At the r²SCAN+rVV10 level, the Sn4Te3Se(110) surface (Cmmm, orthorhombic) (terminated by a half layer of Sn over 2 Te) shows a work function of 4.01 eV.

According to HSE06+D3(BJ), CH3N3O2S (P-1, triclinic) has a calculated band gap of 5.61 eV.

At the DFT (r2SCAN) level, LuNiZn4 (P-6m2, hexagonal) shows an interband ε2 (3 eV) of 12 and an interband ε2 (5 eV) of 9.2.

According to r²SCAN with spin–orbit coupling, Co2Ni9Ir (P4/mmm, tetragonal) has an orbital moments (spins along c, Co) of 0.072 μB and an orbital moments (spins along a, Co) of 0.075 μB.

According to hybrid DFT (HSE06), a substitutionally disordered alloy of Nb0.25V1.75O5 (C2/c, monoclinic) has a calculated band gap of 2.83 eV.

According to hybrid DFT (HSE06), TlInGa2I4 (P2/m) has a calculated band gap of 1.65 eV.

At the DFT (r2SCAN) level, Sc2CoNiAl (Imm2, orthorhombic) shows an elastic constant (C44) of 25.4 GPa, an elastic constant (C55) of 68.1 GPa and an elastic constant (C66) of 47.1 GPa.

According to DFT (PBEsol), Cu2MnSiSe2Te2 (Fmm2, orthorhombic) has a lowest optical phonon at the zone centre (negative if imaginary) of 40.62 cm⁻¹.